Simulation summary

We ran DFT (r2SCAN) on HgIn4P4Se (R3m, rhombohedral) and found that its unit-cell volume (hexagonal axes, 30 atoms) is 791.8 Å³ and its volume per atom is 26.39 Å³.
We ran DFT (PBE) on Sn3GeTe4 (Pm-3m, cubic) and found that its unit-cell volume is 252.5 Å³ and its number of formula units Z is 1.